First-principles data

Q: What does a calculation of effective masses (r2SCAN on HSE06's structure, without spin-orbit coupling) give for Cd8Se7S in F-43m?
A: The magnitude of the exchange splitting of the conduction band edge is 0.00 eV, the interband spacing to the next-higher band at the electron band edge is 1.74 eV, the smallest energy separation to the next band among states near the valence band maximum is 0.00 eV, the hole effective mass in the lightest direction is 0.79 mₑ, the highest hole effective mass in any crystal direction is 0.79 mₑ and the splitting between the spin-up and spin-down valence band maxima is 0.00 eV.

Task: estimate the a calculation of effective masses (r2SCAN on HSE06's structure, without spin-orbit coupling) result for InBi2O4F in C2/m.
Answer: magnitude of the exchange splitting of the conduction band edge 0.00 eV, interband spacing to the next-higher band at the electron band edge 1.09 eV, smallest energy separation to the next band among states near the valence band maximum 0.38 eV, hole effective mass in the lightest direction 1.18 mₑ, highest hole effective mass in any crystal direction 6.87 mₑ and splitting between the spin-up and spin-down valence band maxima 0.00 eV